Calculated properties

According to HSE06 with independent particles, at 589 nm, MgZnO<sub>2</sub> [P3m1] (wavelength: 589) has a real part of the refractive index at 589 nm from HSE06 bands (provided the direct gap exceeds the photon energy) of 1.77 and a 589 nm birefringence with the HSE06 hybrid functional (if the photon energy is less than the direct gap) of 0.001.